DFT results

Q: What does SCAN+rVV10 give for α-LiFeO2-type lithium indium oxide?
A: The unit cell volume is 171.5 Å³, the number of atoms in the cell is 16 and the volume per atom is 10.72 Å³.

Q: What does DFT (PBE) give for SiB2O5 [No. 9]?
A: The unit cell volume is 395.2 Å³ and the number of atoms in the cell is 32.

Q: What does DFT (r2SCAN) give for NbZr2O6 [P-3m1]?
A: The unit cell volume (9 atoms) is 96.84 Å³ and the volume per atom is 10.76 Å³.

Q: What does DFT (r2SCAN) give for LaYBe4C4 [No. 123]?
A: The conventional cell volume (Z = 1) is 101.1 Å³.

Q: What does rev-vdW-DF2 give for InB4N2P3 [No. 160]?
A: The unit cell volume (hexagonal axes) is 338.6 Å³ and the number of formula units Z is 3.

Q: What does SevenNet-l3i5 (machine-learned potential) give for LiBeAs [No. 129]?
A: The unit cell volume is 87.27 Å³ and the number of atoms in the cell is 6.

Task: estimate the SevenNet-0 (machine-learned potential) result for CaNi2P4 [No. 70].
Answer: unit cell volume (Z = 8) 922.3 Å³

Task: estimate the DFT (PBEsol) result for ZrNiGa [No. 189].
Answer: conventional cell volume (Z = 3) 137.2 Å³

Q: What does DFT (r2SCAN) give for InAlN2 [No. 122]?
A: The unit cell volume (16 atoms) is 203.5 Å³.

Task: estimate the PBE+U result for K2CoMnF7 [Imma].
Answer: unit cell volume (44 atoms) 676.3 Å³ and volume per atom 15.37 Å³

Q: What does HISS+SOC give for LaRu2Ge2N [Fmmm]?
A: The volume of the conventional unit cell (24 atoms) is 409.3 Å³.

Q: What does DFT (PBEsol) give for Cr7Ir [I4/mmm] (remark: doubtful)?
A: The unit cell volume (16 atoms) is 186.3 Å³.

Q: What does DFT (r2SCAN) give for Tc2FeP4 [No. 12]?
A: The cell volume V is 189.8 Å³, the number of formula units Z is 2 and the volume per atom is 13.56 Å³.

Task: estimate the DFT (PBEsol) result for SrCaAu2Zn [No. 44].
Answer: volume of the unit cell (Z = 2) 237.6 Å³ and volume per atom 23.76 Å³

Task: estimate the PET-MAD-S 1.6 (machine-learned potential) result for Cd5MgSSe5 [No. 156].
Answer: conventional cell volume (12 atoms) 333.3 Å³

Q: What does hybrid DFT (HSE06) give for Mg2SiGeSe6 [No. 146]?
A: The unit cell volume (hexagonal axes) is 650.8 Å³ and the number of formula units Z is 3.

Q: What does DFT (LDA) give for MoCu3Zn2 [No. 123]?
A: The volume of the unit cell (Z = 1) is 72.96 Å³.

Q: What does DFT (LDA) give for SrCaO2 [Pnma]?
A: The conventional cell volume is 239.8 Å³ and the number of atoms in the cell is 16.

Q: What does DFT (r2SCAN) give for Sc5Pt2Ga5 [C2/m]?
A: The cell volume (24 atoms) is 441.6 Å³.

Q: What does WC give for Hf3ZrO8 [I-42m]?
A: The cell volume V (24 atoms) is 263.1 Å³.

Q: What does vdW-DF-cx give for Li2PbSnS5 [No. 156]?
A: The conventional cell volume (9 atoms) is 183.5 Å³.

Q: What does r2SCAN+rVV10 give for NaGeTaO5 [No. 15]?
A: The cell volume V (Z = 4) is 404.8 Å³ and the volume per atom is 12.65 Å³.

Task: estimate the DFT (PBEsol) result for Sr3Ca3SiS8 [No. 166].
Answer: volume of the unit cell (hexagonal axes, 45 atoms) 1117 Å³

Task: estimate the r2SCAN+rVV10 result for RhIn6Bi2 [P-62m].
Answer: unit cell volume 229.6 Å³, number of formula units Z 1 and volume per atom 25.51 Å³